[r2SCAN and HSE06] MgCuAg₂F₆ (space group #14): largest ω_LO among the polar modes = 581 cm⁻¹
[r²SCAN] AlGaFe (space group #131) (remark: not the ground state): C13 = 48.48 GPa, C33 = 350.7 GPa, C44 = 55.64 GPa, largest local magnetic moment (spin contribution) = 1.747 Bohr magnetons, Poisson's ratio ν_H in the Hill approximation = 0.248, polycrystalline longitudinal sound velocity = 6.172 km s⁻¹
[r²SCAN] L12 Pt₃Ni (space group #221): cohesive energy including spin-orbit coupling = 5.08 eV/atom
[r²SCAN] Cr₄VTa (space group #216): absorption cross section per unit volume of a small sphere in water from 400 to 700 nm = 7.6 μm²/μm³, absorption cross section per unit volume of a small sphere in water from 700 to 1350 nm = 2.4 μm²/μm³
[r²SCAN] ErLaO₃ (space group #62) (remark: without LO-TO splitting): highest phonon wavenumber at q = 0 (without LO–TO splitting) = 629 cm⁻¹
[r2SCAN+rVV10] Li₈TeCl₆ (space group #225): average volume per atom = 20 Å³/atom
[r²SCAN] RaTlIO₆ (space group #149): electric field gradient (EFG) V_zz at thallium nuclei = 17.7 ×10²¹ V/m², thallium electric field gradient (EFG) asymmetry parameter = 0.00, electric field gradient (EFG) V_zz at radium nuclei = -22.7 ×10²¹ V/m², radium electric field gradient (EFG) asymmetry parameter = 0.00, electric field gradient (EFG) V_zz at iodine nuclei = 1.31 ×10²¹ V/m², iodine electric field gradient (EFG) asymmetry parameter = 0.00
[r²SCAN] CuY₂P₂O (space group #12): n(Y 4d) per atom summed over filled states = 1.7, centre of gravity of the occupied Y 4d states with respect to the top of the valence band = -4.03 eV, n(Cu 3d) per atom summed over filled states = 9.7, centre of gravity of the occupied Cu 3d states with respect to the top of the valence band = -3.48 eV, n(P 3p) per atom summed over filled states = 3.9, centre of gravity of the occupied P 3p states with respect to the top of the valence band = -3.48 eV
[r²SCAN] NaZnAs (space group P4/nmm), at 300 K: κ_L,a = 3.1 W/m-K, lattice thermal conductivity κ_l in the b direction = 3.1 W/m-K, c-axis lattice thermal conductivity = 1.7 W/m-K
[LDA] HgSb2 (space group I41/amd), (110) surface, 8.2 Å film: calculated bandgap energy = 0.3 eV
[r²SCAN] AmLa₂ (space group #166): saturation magnetic polarisation J_s = 0.79 T, spin polarisation at the Fermi level = 9 %
[r²SCAN] G-phase Al₁₆Ni₇Sc₆: C11 = 211 GPa, C12 = 79.7 GPa, C44 = 94.8 GPa